Calculated properties

Crystal & Space group & Method & Result \\
\hline
VTaC$_{2}$ & R$\bar{3}$m & MACE-MPA-0 (machine-learned potential) & unit-cell volume (hexagonal axes) 121.6 Å³; number of atoms in the cell 12 \\
TiSi$_{3}$O$_{8}$ & P3m1 & r2SCAN & cell volume V 223.2 Å³; number of atoms in the cell 12 \\
Sc2Y3AlN6 & Cmmm & r2SCAN & volume of the unit cell 304.5 Å³; number of atoms in the cell 24 \\
geikielite (magnesium titanate) & - & AM05 & unit cell volume (hexagonal axes, Z = 6) 310.4 Å³ \\
HoAuCd & P$\bar{6}$2m & r2SCAN & unit cell volume 199.8 Å³; number of atoms in the cell 9; volume per atom 22.20 Å³ \\
cubic perovskite CsHgF$_{3}$ & Pm$\bar{3}$m & r2SCAN & cell volume V 96.47 Å³; number of atoms in the cell 5 \\
GdYF$_{6}$ & P$\bar{6}$ & r2SCAN & volume of the conventional unit cell 109.8 Å³; number of formula units Z 1 \\
MgCeNi$_{2}$P$_{2}$ & P$\bar{3}$m1 & HSE12s & unit cell volume 90.18 Å³; number of formula units Z 1 \\
BaZn2Si & P63/mmc & r2SCAN+SOC & conventional cell volume (Z = 2) 188.2 Å³ \\
Mg2GeSiN4 & I-42m & r2SCAN & unit cell volume 176.6 Å³; number of formula units Z 2 \\
Ba$_{2}$Nb$_{2}$O$_{7}$ & C2/m & PET-OMAD-S (machine-learned potential) & cell volume V (22 atoms) 442.4 Å³; volume per atom 20.11 Å³ \\
zincblende gallium antimonide & F$\bar{4}$3m & PBEsol & cell volume V 228.4 Å³; number of atoms in the cell 8 \\
Cr$_{3}$AlB$_{4}$ & Pmmm & r2SCAN & unit cell volume 69.84 Å³; number of formula units Z 1 \\
NbMo$_{4}$SSe$_{9}$ & Cm & r2SCAN+D3(BJ) & unit cell volume 608.5 Å³; number of atoms in the cell 30 \\
AlSbO$_{3}$ & R3m & PBEsol & conventional cell volume (hexagonal axes) 167.8 Å³; number of formula units Z 3 \\
Al$_{4}$Si$_{2}$C$_{5}$ & P1 & r2SCAN & volume of the unit cell 483.6 Å³; number of atoms in the cell 44 \\